Simulation summary

PBEsol+U gives rhombohedral La7 Mo7 O30 (No. 148) a frequency of the highest polar LO mode of 854 cm⁻¹.
DFT-r2SCAN predicts that orthorhombic Li3 P1 S4 (No. 31) has a frequency of the highest polar LO mode of 590 cm⁻¹.
r²SCAN+U and HSE06 predicts that rhombohedral Ga4 Mg1 Ni1 O8 (No. 160) has a frequency of the highest polar LO mode of 720 cm⁻¹.
r²SCAN and HSE06 predicts that orthorhombic Ca3 Cr1 N3 (No. 63) has a frequency of the highest polar LO mode of 870 cm⁻¹.
r²SCAN and HSE06 gives CuCr4VSe8 (F-43m) a frequency of the highest polar LO mode of 301 cm⁻¹.
DFT-r2SCAN predicts that monoclinic Ba2 Cd2 Cu2 S5 (No. 12) has a frequency of the highest polar LO mode of 306 cm⁻¹.
DFT-r2SCAN predicts that BaPtF6 (R-3) has a frequency of the highest polar LO mode of 613 cm⁻¹.
r²SCAN and r²SCAN+rVV10 gives hexagonal Ag1 As1 Ba1 (No. 194) a frequency of the highest polar LO mode of 184 cm⁻¹.